Calculated properties

* Ba2YFe3O8 in P4/mmm: PBE+U magnetic moment 0.00 μB/formula unit